Within HSE06 with spin–orbit coupling, In0.625Al0.375As/MgSe on Zn0.4375Cd0.5625Se(110) is found to have an Ev(In0.625Al0.375As) - Ev(MgSe) of 1.796 eV, a calculated Eg(In0.625Al0.375As) of 1.144 eV and a calculated Eg(MgSe) of 3.538 eV. Within a dielectric-dependent hybrid with spin–orbit coupling, the junction between K0.5Na0.5Nb0.5Sb0.5O3 and PbTi0.5Hf0.5O3, (001) orientation, at the in-plane lattice constant of K0.5Na0.5Nb0.5Sb0.5O3 is found to have an Ev(K0.5Na0.5Nb0.5Sb0.5O3) - Ev(PbHf0.5Ti0.5O3) of -1.456 eV, a calculated Eg(K0.5Na0.5Nb0.5Sb0.5O3) of 4.924 eV and a calculated Eg(PbHf0.5Ti0.5O3) of 3.137 eV. the junction between Ga0.125Al0.875N and Ga0.6875Al0.3125N, (0001) orientation, at the in-plane lattice constant of GaN was studied in HSE06 with spin–orbit coupling (remark: this method failed a lab check: barrier for holes), where its Ev(Al0.875Ga0.125N) - Ev(Al0.3125Ga0.6875N) equals -0.247 eV. Within a dielectric-dependent hybrid with spin–orbit coupling, the junction between KSb0.25Nb0.75O3 and Pb0.5Ba0.5SnO3, (001) orientation, at the in-plane lattice constant of KSb0.25Nb0.75O3 is found to have an Ev(KNb0.75Sb0.25O3) - Ev(Ba0.5Pb0.5SnO3) of -0.247 eV, a calculated Eg(KNb0.75Sb0.25O3) of 3.199 eV and a calculated Eg(Ba0.5Pb0.5SnO3) of 3.160 eV. Within a dielectric-dependent hybrid with spin–orbit coupling, Sr0.5Pb0.5TiO3/KNbO3 on Sr0.5Pb0.5TiO3(001) is found to have an Ev(Sr0.5Pb0.5TiO3) - Ev(KNbO3) of 1.022 eV, a calculated Eg(Sr0.5Pb0.5TiO3) of 2.560 eV and a calculated Eg(KNbO3) of 2.966 eV. the junction between Ge and GaAs, (110) orientation, at the in-plane lattice constant of GaAs was studied in HSE06 with spin–orbit coupling, where its Ev(Ge) - Ev(GaAs) equals 0.583 eV, its calculated Eg(Ge) equals 0.711 eV and its calculated Eg(GaAs) equals 1.304 eV. Experimentally, the interface of Ge with GaAs has a valence band offset of 0.56 eV (in size, film, (110) face, (1x1) GaAs substrate, 17 A epitaxial Ge, XPS). Within HSE06 with spin–orbit coupling, the junction between Al0.125Ga0.875P0.625Sb0.375 and Ga0.125In0.875P, (001) orientation, at the in-plane lattice constant of InP is found to have an Ev(Al0.125Ga0.875P0.625Sb0.375) - Ev(In0.875Ga0.125P) of 0.628 eV, a calculated Eg(Al0.125Ga0.875P0.625Sb0.375) of 0.989 eV and a calculated Eg(In0.875Ga0.125P) of 1.345 eV. Within HSE06 with spin–orbit coupling, Al0.5625Ga0.4375N/GaN on AlN(0001) (remark: this method failed a lab check: barrier for holes) is found to have an Ev(Al0.5625Ga0.4375N) - Ev(GaN) of -0.524 eV. Within a dielectric-dependent hybrid with spin–orbit coupling, the junction between KNb0.5Ta0.5O3 and Bi0.5Y0.5ScO3, (001) orientation, at the in-plane lattice constant of KNb0.5Ta0.5O3 is found to have an Ev(KTa0.5Nb0.5O3) - Ev(Y0.5Bi0.5ScO3) of -0.806 eV, a calculated Eg(KTa0.5Nb0.5O3) of 3.29 eV and a calculated Eg(Y0.5Bi0.5ScO3) of 4.20 eV. Within a dielectric-dependent hybrid with spin–orbit coupling, the junction between KNbO3 and PbTiO3, (001) orientation, at the in-plane lattice constant of KNbO3 is found to have an Ev(KNbO3) - Ev(PbTiO3) of -1.000 eV, a calculated Eg(KNbO3) of 2.889 eV and a calculated Eg(PbTiO3) of 2.359 eV. Within HSE06 with spin–orbit coupling, the junction between Ge and ZnTe0.5S0.5, (110) orientation, at the in-plane lattice constant of Ge is found to have an Ev(Ge) - Ev(ZnS0.5Te0.5) of 1.050 eV, a calculated Eg(Ge) of 0.716 eV and a calculated Eg(ZnS0.5Te0.5) of 2.200 eV. the junction between β-Al0.25In0.25Ga1.5O3 and β-In0.5Al0.5GaO3, (010) orientation, at the in-plane lattice constant of β-In0.5Al0.5GaO3 was studied in a dielectric-dependent hybrid with spin–orbit coupling (remark: this method failed a lab check: barrier for holes), where its Ev(β-Al0.25In0.25Ga1.5O3) - Ev(β-In0.5Al0.5GaO3) equals -0.153 eV. the junction between KTaO3 and YScO3, (001) orientation, at the in-plane lattice constant of LaGaO3 was studied in a dielectric-dependent hybrid with spin–orbit coupling, where its Ev(KTaO3) - Ev(YScO3) equals -0.126 eV, its calculated Eg(KTaO3) equals 3.861 eV and its calculated Eg(YScO3) equals 6.859 eV.